| crystal | symmetry | case | theory | median MFP of heat-carrying phonons [nm] | thermal-conductivity-weighted median phonon group velocity [km/s] | thermal-conductivity-weighted median phonon lifetime [ps] |
|---|---|---|---|---|---|---|
| tetragonal ordered Sr0.5Ca0.5TiN2 | No. 99 | absolute temperature 300 K | DFT-r2SCAN | 4.9 | 3.4 | 1.7 |